Mn2OF3 (space group Cmcm) was studied in r2SCAN+U, where its largest magnetic moment from the spin density integrated over an atomic sphere equals 4.02 μB and its energy by which the best altermagnetic configuration is favored over the best non-altermagnetic one equals -20 meV per magnetic atom.

Within r2SCAN+U+rVV10, MnAl2I4Br4 (space group C2/m) is found to have a largest magnetic moment from the spin density integrated over an atomic sphere of 4.59 μB.

Mn2S3 (manganese(III) sulfide) (space group R-3) was studied in r2SCAN, where its largest magnetic moment from the spin density integrated over an atomic sphere equals 4.05 μB.

Mn4GaAlC2 (space group P-6m2) was studied in r2SCAN, where its largest magnetic moment from the spin density integrated over an atomic sphere equals 2.40 μB, its average spin splitting within 1 eV below the valence band maximum equals 0.034 eV, its average spin splitting in the lowest 1 eV of unoccupied states equals 0.019 eV, its largest transport spin polarization equals 0.0 % and its energy by which the best altermagnetic configuration is favored over the best non-altermagnetic one equals 14 meV per magnetic atom.

Nb4Cr2Al3C3 (space group C2/c) was studied in r2SCAN, where its largest magnetic moment from the spin density integrated over an atomic sphere equals 1.83 μB and its energy by which the best altermagnetic configuration is favored over the best non-altermagnetic one equals -121 meV per magnetic atom.

Mn2PtAl (space group I-4m2) was studied in r2SCAN, where its largest magnetic moment from the spin density integrated over an atomic sphere equals 3.73 μB.

Within r2SCAN+rVV10, MnGaSn2S5 (space group Cmc2_1) is found to have a largest magnetic moment from the spin density integrated over an atomic sphere of 3.72 μB and an energy by which the best altermagnetic configuration is favored over the best non-altermagnetic one of -19 meV per magnetic atom.

Nb5MnRu6 (space group Immm) was studied in r2SCAN, where its largest magnetic moment from the spin density integrated over an atomic sphere equals 3.96 μB.

Sc4TiAl (space group Cmmm) was studied in r2SCAN, where its largest magnetic moment from the spin density integrated over an atomic sphere equals 1.28 μB.

Within r2SCAN, U2Ru3Si5 (space group C2/c) is found to have a largest magnetic moment from the spin density integrated over an atomic sphere of 2.12 μB and an energy by which the best altermagnetic configuration is favored over the best non-altermagnetic one of -15 meV per magnetic atom.

SrAmTiO4 (space group I4mm) was studied in r2SCAN+U, where its largest magnetic moment from the spin density integrated over an atomic sphere equals 5.99 μB.

SrFeOSe (space group Cmc2_1) was studied in r2SCAN, where its largest magnetic moment from the spin density integrated over an atomic sphere equals 3.04 μB, its average spin splitting within 1 eV below the valence band maximum equals 0.005 eV, its average spin splitting in the lowest 1 eV of unoccupied states equals 0.019 eV and its energy by which the best altermagnetic configuration is favored over the best non-altermagnetic one equals 1.4 meV per magnetic atom.

Ta2MnNi9 (space group P4/mmm) was studied in r2SCAN, where its largest magnetic moment from the spin density integrated over an atomic sphere equals 3.87 μB.

Within r2SCAN, MgMn2AuN (space group P4/mmm) is found to have a largest magnetic moment from the spin density integrated over an atomic sphere of 3.39 μB, an average spin splitting within 1 eV below the valence band maximum of 0.477 eV, an average spin splitting in the lowest 1 eV of unoccupied states of 0.39 eV, a largest transport spin polarization of 15 % and an energy by which the best altermagnetic configuration is favored over the best non-altermagnetic one of 38 meV per magnetic atom.

V2Cr8Fe (space group C2/m) was studied in r2SCAN, where its largest magnetic moment from the spin density integrated over an atomic sphere equals 2.78 μB.

MgMnRh14 (space group P4/mmm) was studied in r2SCAN, where its largest magnetic moment from the spin density integrated over an atomic sphere equals 3.74 μB.